| formula | space group | system | method | remark | result |
|---|---|---|---|---|---|
| SrYCuS₃ | Cmcm | - | PET-OMat-S (machine-learned potential) | - | lowest optical phonon at the zone centre (negative if imaginary) 62.48 cm⁻¹ |
| RhPtAl₂ | I4/mmm | - | GGA-PBEsol | - | resistivity times mean free path, ρλ (mean over directions) 11.26 10⁻¹⁶ Ω m²; resistivity times mean free path, ρλ (in the basal plane) 17.89 10⁻¹⁶ Ω m²; resistivity times mean free path, ρλ (along c) 6.466 10⁻¹⁶ Ω m²; Poisson's ratio (Hill average) 0.317; longitudinal speed of sound in a polycrystal 5.529 km/s; transverse speed of sound in a polycrystal 2.865 km/s |
| GeO2 | Ama2 | - | r²SCAN | signs depend on the cell's orientation | piezoelectric stress coefficient (e15) -0.13 C/m²; piezoelectric stress coefficient (e24) 0.25 C/m²; piezoelectric stress coefficient (e31) -0.05 C/m²; piezoelectric stress coefficient (e32) 0.11 C/m²; piezoelectric stress coefficient (e33) -0.03 C/m² |
| Zn₂(BO₃)(OH) | P2₁ | (10-1) face, top layer OH, then Zn | r²SCAN | - | outer atoms move out from slab middle (H) -0.07 Å; outer atoms move out from slab middle (O) -0.97 Å |
| goethite (iron oxyhydroxide) | Pnma | - | r2SCAN+U | - | mean spins with what they induce (Fe) 5 μB |
| RbCuPuS₃ | Cmcm | - | r2SCAN+rVV10 | - | magnetisation 0.32 T |
| cubic TiCoSb(100)/tetragonal BaTiO₃(100) heterostructure, coincidence cell 3 | - | - | r2SCAN+rVV10 with HSE06 band edges | - | valence offset (film less substrate) 2.41 eV; conduction offset (film less substrate) 0.525 eV |
| AlTa₃(PO₄)₆ | R3 | - | r²SCAN | - | mean phonon frequency (Al) 401 cm-1; mean phonon frequency (Ta) 192 cm-1; mean phonon frequency (P) 662 cm-1; mean phonon frequency (O) 524 cm-1 |
| Hf5Hg3 | I4/mcm | (211) surface | r²SCAN | - | surface energy 1.71 J/m2 |
| ZrNb₂Te₆ | C2/m | - | HSE | - | sizes of the largest moments within atomic spheres (Nb) 0.48 μB |
| YIr₄Zn₈ | I4/mmm | - | r²SCAN | - | bulk modulus 145 GPa |
| CuCd(SeO₃)₂ | P2₁/c | - | revPBE | it relaxed far from the starting structure; in its own antiferromagnetic order | net magnetic moment 0.00 μB/atom |